Simulation summary

We ran r2SCAN on a (10-12) slab of yttrium aluminum silicide (YAlSi2) (P-3m1) (Al termination above YSi2) and found that its γ_surf is 0.8 J/m2.